Computed values

According to r2SCAN+rVV10, tetragonal (H5O2)2(SO4) in P-42_1c, no. 114 has a density of 1.68 g/cm3.

At the DFT-r2SCAN level, amorphous Co-P-Zr-Si (20 at.% P, 15 at.% Zr and 5 at.% Si, balance Co) (remark: a learned potential made the glass) shows a density of 7.51 g/cm3.

At the DFT-r2SCAN level, hexagonal Ba3Ru2TaO9 in P6_3/mmc, no. 194 shows a density of 7.68 g/cm3.

At the r2SCAN+rVV10 level, amorphous Al70B25Zr5 oxide (remark: a learned potential made the glass) shows a density of 3.09 g/cm3.